Q: What does r²SCAN+U give for Ag1 Cl6 Cr1 Li2 [R3]?
A: The E_form is -1.5 eV per atom.